Y<sub>2</sub>In<sub>3</sub>Ga<sub>3</sub>P<sub>8</sub> in No. 156 was studied in r²SCAN, where its lowest optical phonon at the zone centre (negative if imaginary) equals -30.81 cm⁻¹.
Interstitial Se in Sb2TeSe2 in R3m (in the growth that favours it most) was studied in r2SCAN+rVV10 with HSE06 band edges, where its formation energy with Fermi level at valence band top (charge +2) equals 1.77 eV, its formation energy with Fermi level at valence band top (charge 0) equals 1.53 eV and its formation energy with Fermi level at valence band top (charge -2) equals 3.63 eV.
Al3BN4 in P-43m (+1% biaxial strain in the (110) plane, other dimensions held) was studied in r2SCAN+D4, where its energy relative to the unstrained cell equals 3.427 meV/atom and its mean in-plane stress, positive in tension equals 5.935 GPa.
Within PET-OMat-S (machine-learned potential), Ti<sub>2</sub>NbMoC<sub>3</sub> in No. 8 is found to have a volume of 11.8 Å³ per atom.
Sc<sub>2</sub>MoO<sub>6</sub> in No. 136 was studied in PBE0, where its computed least direct gap equals 3.91 eV, its computed band gap with spin-orbit coupling equals 3.90 eV, its density equals 4.49 g/cm³ and its energy above competing phases equals 97 meV/atom.
Na<sub>2</sub>CoCuH<sub>6</sub> in No. 164 was studied in r²SCAN, where its field gradient Vzz (H) equals 0.85 ×10²¹ V/m², its field gradient's asymmetry (H) equals 0.30, its quadrupole coupling size (H) equals 0.059 MHz and its highest NQR line (H) equals 0.048 MHz.
HfBi in Cmcm was studied in vdW-DF-cx, where its computed band gap equals 0.00 eV.
Within r²SCAN, a Pt2SmSi2(001) slab in No. 129 (terminated by Sm over Pt) is found to have a work function of 2.74 eV.
Within r²SCAN, TiRu2RhAl2 in Cmmm (remark: without LO-TO splitting) is found to have a highest zone-center phonon of 348 cm⁻¹.
Within r²SCAN, Ti<sub>3</sub>TaNi<sub>12</sub> in No. 123 is found to have a states at Fermi level with spin-orbit coupling of 0.65 per eV per atom and a cohesive energy with spin-orbit coupling of 5.15 eV/atom.
Within PBEsol, SrVAsO<sub>6</sub> in No. 149 (same cell size and shape as BaVAsO<sub>6</sub>) is found to have a computed band gap of 1.55 eV.
Al12Si in Im-3 was studied in r²SCAN, where its mean Bader basin volume (Al) equals 15.9 Å³ and its mean Bader basin volume (Si) equals 25.0 Å³.
Sr<sub>2</sub>Rh<sub>3</sub>Sb in No. 194 was studied in r²SCAN, where its resistivity times mean free path along worst axis equals 27.2 ×10⁻¹⁶ Ω m².
Within r²SCAN, LiGe<sub>3</sub>SbTe<sub>5</sub> in No. 160 is found to have a r2SCAN gap without the coupling of 0.82 eV.
Mg6SO3Se2 in P1 was studied in PBEsol, where its computed band gap equals 1.66 eV.
The 99Ru Mössbauer spectrum of Ba<sub>3</sub>InRu<sub>2</sub>O<sub>9</sub> in No. 164 was studied in r²SCAN, where its isomer shift against Ru metal (Ru) equals -0.20 mm/s and its quadrupole coupling (Ru) equals -0.03 mm/s.